DFT results

At the r2SCAN level, NaCu₂AmF₈ (I422) shows an average electron effective mass of 4.60 mₑ. According to r2SCAN, CuCdF5 (P-1) has an average electron effective mass of 3.70 mₑ. According to PBEsol, ordered Sr₀.₅Ca₀.₅N₆ (F222) has an average electron effective mass of 0.79 mₑ. According to HSE06, InAlGa₂AsSb₃ (Pm) (remark: doubtful: the gap is so narrow that the bands may be inverted) has an average electron effective mass of 0.05 mₑ. According to r2SCAN+D3(BJ), As2O3 (P21/m) (remark: doubtful) has an average electron effective mass of 1.57 mₑ. At the HLE16 level, ScB₂N₃ (Amm2) shows an average electron effective mass of 1.14 mₑ. According to r2SCAN, Sr₂(SO₃)(SO₄) (Cm) has an average electron effective mass of 1.70 mₑ. At the PBEsol level, Li3AgCd2Ge2Se6Te2 (P1) shows an average electron effective mass of 0.12 mₑ. According to HSE12s, CrAlF₆ (R-3) has an average electron effective mass of 2.18 mₑ. According to PBEsol, K₄ZnSb₂ (R-3m) has an average electron effective mass of 0.23 mₑ. At the r2SCAN level, RbHTe (P21/m) (remark: doubtful) shows an average electron effective mass of 0.50 mₑ. According to r2SCAN, double perovskite Sr₂YbRuO₆ has an average electron effective mass of 20.00 mₑ. At the HSE06 level, Ta2SnO6 (C2/c) (-3% biaxial strain in the (010) plane) (remark: doubtful) shows an average electron effective mass of 1.53 mₑ. According to HSE06+D3, Kr (krypton) (Fm-3m) has an average electron effective mass of 0.52 mₑ. Measurements on Kr (solid, Fm-3m) find an electron mass of 0.5 m_e (from Wannier series of methyl iodide impurity, impurity absorption spectra). At the r2SCAN+rVV10 level, InPaSe3 (Cmcm) shows an average electron effective mass of 12.00 mₑ. At the r2SCAN+rVV10 level, Cs₂CoSe₂ (Ibam) shows an average electron effective mass of 5.00 mₑ. At the r2SCAN level, beta-zinc tetraborate shows an average electron effective mass of 0.68 mₑ. At the LDA level, LiTaPtHg (F-43m) shows an average electron effective mass of 2.31 mₑ. According to r2SCAN, NaTlMg₂F₆ (P4/mmm) has an average electron effective mass of 0.62 mₑ. At the r2SCAN+rVV10 level, Rb3Ag3MgBr8 (R-3m) shows an average electron effective mass of 0.33 mₑ. According to r2SCAN+rVV10, YCuSnTe₂Se (Cmcm) has an average electron effective mass of 0.50 mₑ. According to r2SCAN, Eu₂BN₂I (R-3m) has an average electron effective mass of 0.61 mₑ. At the r2SCAN level, orthorhombic perovskite HoGaO₃ shows an average electron effective mass of 0.45 mₑ. According to PBEsol, foordite (Nb₂SnO₆) (remark: doubtful) has an average electron effective mass of 1.47 mₑ.